Calculated properties

formula  symmetry  theory  ⟨q<sub>Bader</sub>⟩(Al) [e]  ⟨q<sub>Bader</sub>⟩(C) [e]  ⟨q<sub>Bader</sub>⟩(N) [e]  ⟨q<sub>Bader</sub>⟩(S) [e]  ⟨q<sub>Bader</sub>⟩(Cl) [e]
AlC3NS2Cl5  P-1  r2SCAN+rVV10  2.46  0.22  -1.33  0.76  -0.66